Within DFT (r2SCAN), CaO$_{2}$Zn [Pna2$_{1}$] is found to have a mean onsite force constant of the calcium atoms of 162 N/m, a mean onsite force constant of the zinc atoms of 168 N/m and a mean onsite force constant of the oxygen atoms of 165 N/m.
Within r2SCAN+rVV10, minyulite (KAl$_{2}$(PO$_{4}$)$_{2}$F·4H$_{2}$O) is found to have a mean onsite force constant of the potassium atoms of 42 N/m, a mean onsite force constant of the aluminum atoms of 358 N/m, a mean onsite force constant of the hydrogen atoms of 251 N/m, a mean onsite force constant of the phosphorus atoms of 1065 N/m, a mean onsite force constant of the oxygen atoms of 443 N/m and a mean onsite force constant of the fluorine atoms of 166 N/m.